Computed values

Formula	Space group	Case	Theory	Remark	Result
Ta5Nb3	P4/mmm	-	DFT (r2SCAN)	-	resistivity times mean free path along worst axis 5.72 ×10⁻¹⁶ Ω m²
K<sub>2</sub>PdHg<sub>2</sub>Cl<sub>8</sub>	C2/m, no. 12	-	r2SCAN+rVV10	-	density 4.322 g/cm³; mean distance to the nearest neighbour 2.470 Å; lattice constant a 11.17 Å; lattice constant b 6.619 Å; lattice constant c 9.493 Å; β of the conventional cell 107.9 °
trigonal LiNbO<sub>3</sub>	-	O<sub>i</sub> defect, defect formation energy minimized over growth conditions	r2SCAN with HSE06 band edges	further charges may be stable	formation energy with Fermi level at valence band top (charge +2) -0.42 eV; formation energy with Fermi level at valence band top (charge +1) 1.10 eV; formation energy with Fermi level at valence band top (charge 0) 2.85 eV; formation energy with Fermi level at valence band top (charge -1) 5.97 eV; formation energy with Fermi level at valence band top (charge -2) 8.41 eV
Ba<sub>2</sub>LaAlTe<sub>5</sub>	Cmc2<sub>1</sub>, no. 36	temperature: 300 K	r2SCAN+rVV10	-	median speed (heat carriers along the worst direction) 1.0 km/s; median lifetime (heat carriers along the worst direction) 23 ps
6H-ZnS	P6<sub>3</sub>mc, no. 186	H<sub>i</sub> defect, defect formation energy minimized over growth conditions	r2SCAN with HSE06 band edges	-	formation energy with Fermi level in mid gap 2.06 eV
BaAu<sub>3</sub>Si	P4/nmm, no. 129	-	DFT-PBEsol	-	density of states within about 0.2 eV of the Fermi level 0.502 states/eV per atom; shear modulus (Hill average) 23.63 GPa; Young's modulus (Hill average) 64.90 GPa; elastic constant C11 94.02 GPa; elastic constant C12 71.13 GPa; elastic constant C13 84.70 GPa
ZnAl<sub>2</sub>Te<sub>2</sub>Se<sub>2</sub>	P1, no. 1	-	r2SCAN+rVV10 and r2SCAN	-	strongest infrared line 290 cm-1; strongest infrared line's intensity 464 km/mol; total infrared intensity 1990 km/mol; highest polar longitudinal frequency 375 cm-1
PtSnS	Pca21	(100) surface, 9.2 Å film	hybrid DFT (HSE06)	-	surface energy 1.06 J/m²
ScAuAg<sub>2</sub>	I4/mmm, no. 139	-	hybrid DFT (HSE06)	-	calculated band gap 0.00 eV
CsLiPu2S4	Cmcm	-	r2SCAN+rVV10 shifted to the HSE06 gap	-	onset of direct absorption at 10 per μm 1.90 eV; direct absorption at 589 nm 12 per μm
K<sub>2</sub>PbNi(NO<sub>2</sub>)<sub>6</sub>	Fm-3, no. 202	-	hybrid DFT (HSE06)	-	calculated least direct gap 3.24 eV; calculated band gap with spin-orbit coupling 3.22 eV
As2S5	Fdd2	-	r2SCAN and r2SCAN+rVV10	-	highest polar longitudinal frequency 507 cm-1